crystal & space group & functional & remark & result \\
\hline
KRbAs2F8 & C2, monoclinic & DFT (PBEsol) & - & volume of the conventional unit cell 434.7 Å³; number of formula units Z 2; volume per atom 18.11 Å³ \\
Al2CoCu2Nb & Pmma, orthorhombic & DFT (PBEsol) & - & volume of the conventional unit cell (Z = 2) 155.2 Å³; volume per atom 12.94 Å³ \\
Mo3Ti & Immm, orthorhombic & LAK & - & volume of the conventional unit cell (8 atoms) 130.8 Å³; volume per atom 16.35 Å³ \\
Sr14C38P7 & P-3, trigonal & DFT (r2SCAN) & - & volume of the conventional unit cell 901.5 Å³; number of formula units Z 1 \\
Ni2H & R-3m, rhombohedral & DFT (r2SCAN) & - & volume of the conventional unit cell (hexagonal axes, Z = 6) 145.3 Å³; volume per atom 8.070 Å³ \\
In2AuZr2 & I4/mmm, tetragonal & DFT (r2SCAN) & - & volume of the conventional unit cell (Z = 2) 215.6 Å³; volume per atom 21.56 Å³ \\
chlorargyrite (silver monochloride) & - & DFT (r2SCAN) & - & volume of the conventional unit cell 170.5 Å³; number of formula units Z 4; volume per atom 21.31 Å³ \\
K4Sn4As2BiSb & I4mm & r2SCAN+SOC & - & volume of the conventional unit cell 862.4 Å³; number of formula units Z 2 \\
Zr3C2N & C2/c & DFT (r2SCAN) & - & volume of the conventional unit cell 305.8 Å³; number of atoms in the cell 24; volume per atom 12.74 Å³ \\
α-tetraphosphorus trisulfide & - & DFT (LDA) & - & volume of the conventional unit cell (56 atoms) 1222 Å³; volume per atom 21.83 Å³ \\
CsCl-type NiHf & - & r2SCAN+rVV10 & - & volume of the conventional unit cell (2 atoms) 31.24 Å³ \\
LaRhGe3 & I4mm & optB88-vdW & - & volume of the conventional unit cell (Z = 2) 209.3 Å³; volume per atom 20.93 Å³ \\
ThGd2SrRb4O8 & C2/m, monoclinic & r2SCAN+rVV10 & - & volume of the conventional unit cell (Z = 2) 584.6 Å³ \\
HgPbTe2 & R-3m, rhombohedral & DFT (PBEsol) & - & volume of the conventional unit cell (hexagonal axes) 360.7 Å³; number of atoms in the cell 12; volume per atom 30.06 Å³ \\
Ni3Co4 & I4/mmm, tetragonal & DFT (PBEsol) & - & volume of the conventional unit cell (Z = 2) 145.5 Å³ \\
Sr5Tl3 & I4/mcm & DFT (r2SCAN) & - & volume of the conventional unit cell (Z = 4) 1258 Å³ \\
Mg2Fe3Ga & R-3m & PET-OMat-S (machine-learned potential) & - & volume of the conventional unit cell (hexagonal axes, Z = 3) 263.9 Å³ \\
Ba3SrS6 & Imm2 & DFT (r2SCAN) & - & volume of the conventional unit cell (20 atoms) 560.3 Å³ \\
vacancy-ordered double perovskite cesium hexabromotellurate(IV) & Fm-3m, cubic & hybrid DFT (HSE06) & - & volume of the conventional unit cell 1411 Å³; number of formula units Z 4; volume per atom 39.21 Å³ \\
NaLiBr2 & P4/mmm & DFT (PBEsol) & - & volume of the conventional unit cell (4 atoms) 92.92 Å³ \\
ZrZn5 & Cmmm & DFT (r2SCAN) & - & volume of the conventional unit cell (Z = 2) 187.7 Å³ \\
Zn3Pb2Mg2S7 & Cm, monoclinic & DFT (r2SCAN) & - & volume of the conventional unit cell 664.0 Å³; number of atoms in the cell 28 \\
NaCl-type plutonium bismuthide & - & DFT (r2SCAN) & not the ground state & volume of the conventional unit cell 270.9 Å³; number of atoms in the cell 8 \\
PdRh4 & Immm, orthorhombic & hybrid DFT (HSE06) & doubtful: a missing or small moment may come from starting with too little spin, or none & volume of the conventional unit cell 137.5 Å³; number of atoms in the cell 10 \\
La3NTeSe & P21/m, monoclinic & PET-OMAD-S (machine-learned potential) & - & volume of the conventional unit cell (12 atoms) 355.7 Å³ \\
YSi2NbO8 & I-4m2 & PET-OMAD-S (machine-learned potential) & - & volume of the conventional unit cell (24 atoms) 264.8 Å³ \\
HgHf5 & P4/mmm, tetragonal & TM & - & volume of the conventional unit cell (6 atoms) 128.5 Å³; volume per atom 21.42 Å³ \\
Pb2GeSi9C12 & P3m1 & GFN1-xTB (tight binding) & - & volume of the conventional unit cell 290.5 Å³; number of formula units Z 1; volume per atom 12.10 Å³ \\
ZrZnSi & P-6m2 & DFT (PBEsol) & - & volume of the conventional unit cell (3 atoms) 48.67 Å³ \\
Sc4C2F3 & P-3m1 & r2SCAN+rVV10 & - & volume of the conventional unit cell (Z = 1) 115.9 Å³ \\
rutile vanadium(IV) oxide & - & DFT (PBE) & - & volume of the conventional unit cell (6 atoms) 60.08 Å³ \\
Y8VNi7Bi8 & F-43m & DFT (r2SCAN) & - & volume of the conventional unit cell (Z = 4) 2202 Å³ \\